First-principles data

At the r2SCAN level, BiMg2IrO8 [No. 65] shows a constant-volume heat capacity at 50 K of 30 J/(mol K), a constant-volume heat capacity at 100 K of 83 J/(mol K), a constant-volume heat capacity at 200 K of 172 J/(mol K), a constant-volume heat capacity at 298 K of 222 J/(mol K), a constant-volume heat capacity at 600 K of 275 J/(mol K) and a constant-volume heat capacity at 1000 K of 290 J/(mol K).
At the r2SCAN level, MnPdP [P4/nmm] shows a hull distance of 57 meV per atom, a cohesive energy of the solid of 4.07 eV per atom, a DOS at EF of 0.34 per eV per atom, a Sommerfeld parameter γ from the bare DOS at EF of 2.37 mJ/(mol K²) and a mass density of 7.99 g/cm3.
At the r2SCAN level, Y2MgAl [No. 225] shows a hull distance of 0.0 meV per atom, a cohesive energy of the solid of 3.70 eV per atom, a DOS at EF of 0.55 per eV per atom, a Sommerfeld parameter γ from the bare DOS at EF of 5.16 mJ/(mol K²) and a mass density of 3.80 g/cm3.
At the PBEsol+DMFT level, Fe3Si [No. 194] shows a Sommerfeld coefficient of 68.80 mJ/(mol K²).
At the r2SCAN level, MnCu4Al [No. 65] shows a hull distance of 14 meV per atom, a cohesive energy of the solid of 3.89 eV per atom, a DOS at EF of 0.26 per eV per atom, a Sommerfeld parameter γ from the bare DOS at EF of 3.72 mJ/(mol K²) and a mass density of 7.52 g/cm3.
According to r2SCAN, Ca2Nb2O7 [P21] has a constant-volume heat capacity at 50 K of 28 J/(mol K), a constant-volume heat capacity at 100 K of 87 J/(mol K), a constant-volume heat capacity at 200 K of 170 J/(mol K), a constant-volume heat capacity at 298 K of 212 J/(mol K), a constant-volume heat capacity at 600 K of 254 J/(mol K) and a constant-volume heat capacity at 1000 K of 266 J/(mol K). When Ca2Nb2O7 (phase not stated) is measured, the heat capacity is 218.1 J/(mol K) (298.15 K).
At the r2SCAN level, Ba2Ta2O7 [No. 63] shows a S_vib(50 K) of 24 J/(mol K), a S_vib(100 K) of 77 J/(mol K), a S_vib(200 K) of 178 J/(mol K), a S_vib(298 K) of 258 J/(mol K), a S_vib(600 K) of 427 J/(mol K) and a S_vib(1000 K) of 561 J/(mol K).
At the r2SCAN level, Ag7In2Ga2 [No. 12] shows a hull distance of 65 meV per atom, a cohesive energy of the solid of 2.75 eV per atom, a DOS at EF of 0.30 per eV per atom, a Sommerfeld parameter γ from the bare DOS at EF of 7.8 mJ/(mol K²) and a mass density of 9.04 g/cm3.
At the r2SCAN, quasi-harmonic to first order, at constant pressure, with the electrons' part, if any level, ScTi4Se8 [No. 5] shows a r2SCAN isobaric heat capacity at 300 K of 311 J/(mol K).
According to r2SCAN, YCu6Ge2 [No. 123] has a hull distance of 56 meV per atom, a cohesive energy of the solid of 4.17 eV per atom, a DOS at EF of 0.34 per eV per atom, a Sommerfeld parameter γ from the bare DOS at EF of 7.20 mJ/(mol K²) and a mass density of 7.86 g/cm3.
According to r2SCAN, harmonic, ordered Fe3Ga0.5Al0.5 [No. 65] has a r2SCAN phonon entropy Sph(298 K) of 104.8 J/(mol K), a highest optical phonon frequency at the Gamma point calculated with r2SCAN without LO/TO splitting of 365 1/cm, a phonon ω_min (r2SCAN, negative if imaginary, else 0) of 0 1/cm, a r2SCAN wavenumber of the lowest Γ-point optical phonon (negative when imaginary) of 53 1/cm, a mode-averaged phonon frequency ω_avg from the r2SCAN meta-GGA of 221 1/cm and a phonon zero-point energy computed with the r2SCAN functional of 41.1 meV per atom.
According to r2SCAN+rVV10, K3Ce2VSe6 [C2/m] has a hull distance of 47 meV per atom, a cohesive energy of the solid of 4.42 eV per atom, a DOS at EF of 0.72 per eV per atom, a Sommerfeld parameter γ from the bare DOS at EF of 20.4 mJ/(mol K²) and a mass density of 4.52 g/cm3.
At the r2SCAN+rVV10 level, La3MgN [No. 65] shows a hull distance of 24 meV per atom, a cohesive energy of the solid of 4.56 eV per atom, a DOS at EF of 0.82 per eV per atom, a Sommerfeld parameter γ from the bare DOS at EF of 9.65 mJ/(mol K²) and a mass density of 5.48 g/cm3.
At the r2SCAN level, SmCuS2 [P21/c] shows a constant-volume heat capacity at 50 K of 29.2 J/(mol K), a constant-volume heat capacity at 100 K of 60.0 J/(mol K), a constant-volume heat capacity at 200 K of 85.6 J/(mol K), a constant-volume heat capacity at 298 K of 92.8 J/(mol K), a constant-volume heat capacity at 600 K of 98.0 J/(mol K) and a constant-volume heat capacity at 1000 K of 99.2 J/(mol K).
According to PBEsol+DMFT, MgNiSi(100) surface [No. 129] (5.8 Å thick film) has a Sommerfeld coefficient of 5.154 mJ/(mol K²).
At the r2SCAN level, α-AgGaO2 shows a constant-volume heat capacity at 50 K of 16.0 J/(mol K), a constant-volume heat capacity at 100 K of 35.6 J/(mol K), a constant-volume heat capacity at 200 K of 64.0 J/(mol K), a constant-volume heat capacity at 298 K of 79.2 J/(mol K), a constant-volume heat capacity at 600 K of 93.6 J/(mol K) and a constant-volume heat capacity at 1000 K of 97.6 J/(mol K).
According to r2SCAN, ZrNi2Zn3 [No. 191] has a hull distance of 0.0 meV per atom, a cohesive energy of the solid of 3.59 eV per atom, a DOS at EF of 0.73 per eV per atom, a Sommerfeld parameter γ from the bare DOS at EF of 10.26 mJ/(mol K²) and a mass density of 8.01 g/cm3.
At the r2SCAN level, Ba4Pd2Ag [No. 8] shows a hull distance of 23 meV per atom, a cohesive energy of the solid of 3.16 eV per atom, a DOS at EF of 0.49 per eV per atom, a Sommerfeld parameter γ from the bare DOS at EF of 8.12 mJ/(mol K²) and a mass density of 5.52 g/cm3.
According to r2SCAN, Pd9SnGe2 [P4/mmm] has a hull distance of 63 meV per atom, a cohesive energy of the solid of 4.39 eV per atom, a DOS at EF of 0.23 per eV per atom, a Sommerfeld parameter γ from the bare DOS at EF of 6.6 mJ/(mol K²), a mass density of 11.13 g/cm3 and an energy of formation including the spin-orbit interaction of -0.393 eV per atom.
At the r2SCAN level, NdCr2B6 [No. 71] shows a hull distance of 21 meV per atom, a DOS at EF of 0.33 per eV per atom, a Sommerfeld parameter γ from the bare DOS at EF of 6.93 mJ/(mol K²), a mass density of 6.07 g/cm3 and a total magnetic moment μ_tot excluding 4f electrons of 0.00 μB per formula unit.
According to r2SCAN, Y3ScS6 [No. 11] has a S_vib(50 K) of 20 J/(mol K), a S_vib(100 K) of 80 J/(mol K), a S_vib(200 K) of 199 J/(mol K), a S_vib(298 K) of 286 J/(mol K), a S_vib(600 K) of 452 J/(mol K) and a S_vib(1000 K) of 578 J/(mol K).
At the r2SCAN level, SrNiAl4 [Pmma] shows a hull distance of 15 meV per atom, a cohesive energy of the solid of 3.89 eV per atom, a DOS at EF of 0.27 per eV per atom, a Sommerfeld parameter γ from the bare DOS at EF of 3.90 mJ/(mol K²) and a mass density of 3.69 g/cm3.
According to PBEsol+DMFT, LaNi3Cu2 [No. 191] has a Sommerfeld coefficient of 12.090 mJ/(mol K²). When it is measured, the Sommerfeld coefficient is 16.14 mJ/(mol K²) (Haucke compound, polycrystal, low-temperature calorimetry).
According to r2SCAN, Zr2InSb2 [No. 127] has a hull distance of 105 meV per atom, a cohesive energy of the solid of 4.33 eV per atom, a DOS at EF of 0.51 per eV per atom, a Sommerfeld parameter γ from the bare DOS at EF of 6.00 mJ/(mol K²), a mass density of 7.49 g/cm3 and an energy of formation including the spin-orbit interaction of -0.560 eV per atom.
At the r2SCAN, harmonic level, ScSbO4 [No. 65] shows an upper-to-lower edge frequency ratio of the lowest phonon band gap (r2SCAN, 1 if no gap) of 1, a phonon zero-point energy computed with the r2SCAN functional of 73.4 meV per atom and a r2SCAN phonon entropy Sph(298 K) of 97.8 J/(mol K).
According to r2SCAN, quasi-harmonic to first order, at constant pressure, with the electrons' part, if any, LaNi2P2 [No. 129] has a r2SCAN isobaric heat capacity at 300 K of 119.5 J/(mol K).
At the PBEsol+DMFT level, Ni3Pt4Cu [P4/mmm] (+3% uniaxial strain along [001], other dimensions held) shows a Sommerfeld coefficient of 57.592 mJ/(mol K²).
At the r2SCAN level, Mg2CuGe2 [No. 12] shows a hull distance of 72 meV per atom, a cohesive energy of the solid of 3.17 eV per atom, a DOS at EF of 0.24 per eV per atom, a Sommerfeld parameter γ from the bare DOS at EF of 2.85 mJ/(mol K²) and a mass density of 4.87 g/cm3.
According to r2SCAN+rVV10, Ba2ScSb2 [Ibam] has a hull distance of 40 meV per atom, a cohesive energy of the solid of 4.02 eV per atom, a DOS at EF of 0.29 per eV per atom, a Sommerfeld parameter γ from the bare DOS at EF of 3.45 mJ/(mol K²), a mass density of 4.90 g/cm3 and an energy of formation including the spin-orbit interaction of -1.171 eV per atom.
According to r2SCAN, Gd11Y5O24 [No. 5] has a S_vib(50 K) of 60 J/(mol K), a S_vib(100 K) of 224 J/(mol K), a S_vib(200 K) of 584 J/(mol K), a S_vib(298 K) of 888 J/(mol K), a S_vib(600 K) of 1516 J/(mol K) and a S_vib(1000 K) of 2008 J/(mol K).
At the PBEsol+DMFT level, ZrNiGe [No. 62] shows a Sommerfeld coefficient of 1.695 mJ/(mol K²).
According to r2SCAN, harmonic, ZrTc2 [No. 227] has an upper-to-lower edge frequency ratio of the lowest phonon band gap (r2SCAN, 1 if no gap) of 1, a phonon zero-point energy computed with the r2SCAN functional of 28.0 meV per atom and a r2SCAN phonon entropy Sph(298 K) of 105.0 J/(mol K).